| compound | symmetry | theory | result |
|---|---|---|---|
| Sr4Sn4O11 | Pm | r2SCAN+SOC | SOC-induced valence-band spin splitting 0.00 meV; conduction band spin-splitting energy 0.00 meV |
| C6H14ClNO5 | P21, No. 4 | r2SCAN+SOC | SOC-induced valence-band spin splitting 2 meV; conduction band spin-splitting energy 0.00 meV |
| pyrochlore Hg2Ta2O7 | - | r2SCAN+SOC | SOC-induced valence-band spin splitting 0.00 meV; valence-band spin-splitting coefficient α 0.00 eV Å; conduction band spin-splitting energy 0.00 meV; spin-splitting coefficient αCB 0.00 eV Å |
| BaPTe3 | P21/c | r2SCAN+SOC | SOC-induced valence-band spin splitting 0.00 meV; valence-band spin-splitting coefficient α 0.00 eV Å; conduction band spin-splitting energy 0.00 meV; spin-splitting coefficient αCB 0.00 eV Å |
| Ca2Al2Hf2O9 | Pbcn | r2SCAN+SOC | SOC-induced valence-band spin splitting 0.00 meV; valence-band spin-splitting coefficient α 0.00 eV Å; conduction band spin-splitting energy 0.00 meV; spin-splitting coefficient αCB 0.00 eV Å |
| Rb2B2Se7 | C2/c, No. 15 | r2SCAN+SOC | SOC-induced valence-band spin splitting 0.00 meV; valence-band spin-splitting coefficient α 0.00 eV Å; conduction band spin-splitting energy 0.00 meV; spin-splitting coefficient αCB 0.00 eV Å |
| AlPO4 | P-1, No. 2 | r2SCAN+SOC | SOC-induced valence-band spin splitting 0.00 meV; valence-band spin-splitting coefficient α 0.00 eV Å; conduction band spin-splitting energy 0.00 meV; spin-splitting coefficient αCB 0.00 eV Å |
| C11H12N2O3S | P-1, No. 2 | r2SCAN+SOC | SOC-induced valence-band spin splitting 0.00 meV; valence-band spin-splitting coefficient α 0.00 eV Å; conduction band spin-splitting energy 0.00 meV; spin-splitting coefficient αCB 0.00 eV Å |
| Ag2SiP2 | I-42d, No. 122 | r2SCAN+SOC | SOC-induced valence-band spin splitting 0.00 meV; conduction band spin-splitting energy 0.00 meV |
| SrV2O6 | Pnma | r2SCAN+SOC | SOC-induced valence-band spin splitting 0.00 meV; valence-band spin-splitting coefficient α 0.00 eV Å; conduction band spin-splitting energy 0.00 meV; spin-splitting coefficient αCB 0.00 eV Å |
| MgSbSe2Br | C2/m | r2SCAN+SOC | SOC-induced valence-band spin splitting 0.00 meV; valence-band spin-splitting coefficient α 0.00 eV Å; conduction band spin-splitting energy 0.00 meV; spin-splitting coefficient αCB 0.00 eV Å |
| C34H30N4O12 | P-1, No. 2 | r2SCAN+SOC | SOC-induced valence-band spin splitting 0.00 meV; valence-band spin-splitting coefficient α 0.00 eV Å; conduction band spin-splitting energy 0.00 meV; spin-splitting coefficient αCB 0.00 eV Å |